Simulation summary

r²SCAN+rVV10 with HSE06 band edges predicts that Nb3Si(110)/Te2O5(001) (remark: this method failed a lab check: a barrier's change between two metals on one substrate) has an electron barrier of 0.49 eV and a hole barrier of 2.85 eV.
r²SCAN+rVV10 with HSE06 band edges gives HfC(100)/NaTmS2(0001) (remark: this method failed a lab check: a barrier's change between two metals on one substrate; 4f levels left out) an electron barrier of 2.53 eV and a hole barrier of 0.64 eV.
r²SCAN+rVV10 with HSE06 band edges predicts that Fm-3m ScSb(100) on P21/c ZrO2(111) (remark: this method failed a lab check: a barrier's change between two metals on one substrate) has an electron barrier of 0.84 eV and a hole barrier of 4.37 eV.
r²SCAN with HSE06 band edges predicts that VSi2 on ZnS(110) (remark: this method failed a lab check: a barrier's change between two contacts on one III–V crystal; this method failed a lab check: a barrier's change between two nitrides or other such compounds on Si or Ge) has an electron barrier of 1.80 eV and a hole barrier of 1.56 eV.
r²SCAN with HSE06 band edges gives Si(001) covered by TiSi2, with interfacial Bi (remark: this method failed its lab check) an electron barrier of 0.36 eV and a hole barrier of 0.76 eV.
r²SCAN with HSE06 band edges predicts that c-BN(001) covered by ScAu (remark: this method failed its lab check) has an electron barrier of 3.16 eV and a hole barrier of 2.62 eV.
r²SCAN with HSE06 band edges gives Si(111) covered by MoNi4 (remark: this method failed its lab check) an electron barrier of 0.55 eV and a hole barrier of 0.57 eV.
r²SCAN+rVV10 with HSE06 band edges predicts that Sb(0001)/Ag2BaSnSe4(010) (remark: this method failed a lab check: a barrier's change between two metals on one substrate) has an electron barrier of 0.11 eV and a hole barrier of 0.76 eV.
r²SCAN+rVV10 with HSE06 band edges predicts that VN(100)/AlGa3N4(010) [wurtzite (11-20)] (remark: this method failed a lab check: a barrier's change between two metals on one substrate) has an electron barrier of 1.37 eV and a hole barrier of 2.36 eV.
r²SCAN with HSE06 band edges gives BeTe(110) covered by NiSi2 (remark: this method failed a lab check: a barrier's change between two contacts on one III–V crystal; this method failed a lab check: a barrier's change between two nitrides or other such compounds on Si or Ge) an electron barrier of 1.74 eV and a hole barrier of 0.665 eV.
r²SCAN+rVV10 with HSE06 band edges gives Pd2Si(11-21)/rhombohedral GeTe(11-20) (remark: this method failed a lab check: a barrier's change between two metals on one substrate) an electron barrier of 0.75 eV.
r²SCAN with hybrid band edges gives amorphous Zr0.8Ge0.2O2 on 4H-SiC (remark: a learned potential made the glass; this method failed a lab check: barrier for electrons) an electron barrier of 0.693 eV.
r²SCAN with hybrid band edges gives 1L MoTe2 with an Y0.6Ga0.4O1.5 overlayer (remark: a learned potential made the glass; this method failed its lab check) an electron barrier of 1.876 eV and a hole barrier of 2.233 eV.
r²SCAN with HSE06 band edges predicts that α-FeSi2 on AlGaSb2(001) (remark: this method failed a lab check: a barrier's change between two contacts on one III–V crystal; this method failed a lab check: a barrier's change between two nitrides or other such compounds on Si or Ge) has an electron barrier of 0.45 eV and a hole barrier of 0.40 eV.
r²SCAN+rVV10 with HSE06 band edges predicts that ScAl3(111)/ThO2(111), lattice match 2 (remark: this method failed a lab check: a barrier's change between two metals on one substrate) has an electron barrier of 1.97 eV and a hole barrier of 4.06 eV.
r²SCAN+rVV10 with HSE06 band edges gives ZrRu(100)/tetragonal GeO2(100) (remark: this method failed a lab check: a barrier's change between two metals on one substrate) an electron barrier of 0.00 eV and a hole barrier of 3.75 eV.
r²SCAN+rVV10 with HSE06 band edges gives Ru(0001) on NaF(110) (rock salt structure) an electron barrier of 3.83 eV.
r²SCAN+rVV10 with HSE06 band edges predicts that Pb(111) in contact with TiO2-terminated SrTiO3(001) has an electron barrier of 0.31 eV.
r²SCAN with HSE06 band edges gives AlSb(001) covered by PdIn (remark: this method failed a lab check: a barrier's change between two contacts on one III–V crystal; this method failed a lab check: a barrier's change between two nitrides or other such compounds on Si or Ge) an electron barrier of 0.989 eV and a hole barrier of 0.582 eV.
r²SCAN+rVV10 with HSE06 band edges gives La(001) in contact with BAs(110) an electron barrier of 1.43 eV.
r²SCAN+rVV10 with HSE06 band edges gives Ca(001) in contact with NaCl(110) an electron barrier of 1.16 eV.
r²SCAN+rVV10 with HSE06 band edges predicts that Cu15Si4(110)/Na2S(110) (remark: this method failed a lab check: a barrier's change between two metals on one substrate) has an electron barrier of 0.76 eV and a hole barrier of 2.83 eV.
r²SCAN+rVV10 with HSE06 band edges gives Pt(100)/ZrSiO4(110) (remark: this method failed a lab check: a barrier's change between two metals on one substrate) an electron barrier of 2.33 eV and a hole barrier of 4.16 eV.
r²SCAN with HSE06 band edges gives CdSe(10-10) covered by Zr3Ga2 (remark: this method failed its lab check) an electron barrier of -0.26 eV and a hole barrier of 1.68 eV.
r²SCAN with HSE06 band edges predicts that AlN(0001) covered by PtIn2 (remark: this method failed its lab check) has an electron barrier of 2.54 eV and a hole barrier of 3.07 eV.
r²SCAN+rVV10 with HSE06 band edges gives Fm-3m Pd(111) on Pmn21 AgCd2GaS4(100) (remark: this method failed a lab check: a barrier's change between two metals on one substrate) an electron barrier of 0.532 eV and a hole barrier of 1.69 eV.
r²SCAN+rVV10 with HSE06 band edges predicts that TiIr3(100)/Mg3NF3(100) (remark: this method failed a lab check: a barrier's change between two metals on one substrate) has an electron barrier of 2.38 eV and a hole barrier of 3.10 eV.
r²SCAN with HSE06 band edges predicts that AlGaN2(0001) covered by LaPt2 (remark: this method failed its lab check) has an electron barrier of 1.96 eV and a hole barrier of 2.23 eV.
r²SCAN+rVV10 with HSE06 band edges predicts that ZrMo2(111)/Be2C(111) (remark: this method failed a lab check: a barrier's change between two metals on one substrate) has an electron barrier of 0.753 eV and a hole barrier of 1.16 eV.
r²SCAN with HSE06 band edges predicts that Ge(001) covered by La5Si3 has an electron barrier of 0.42 eV and a hole barrier of 0.24 eV.
r²SCAN+rVV10 with HSE06 band edges gives P63/mmc Ti3Al(10-10) on Pna21 BeSiN2(100) (remark: this method failed a lab check: a barrier's change between two metals on one substrate) an electron barrier of 2.44 eV and a hole barrier of 4.06 eV.
r²SCAN+rVV10 with HSE06 band edges predicts that tetragonal MoO2(001)/Sb2S3(100) (remark: this method failed a lab check: a barrier's change between two metals on one substrate) has an electron barrier of 0.46 eV and a hole barrier of 1.32 eV.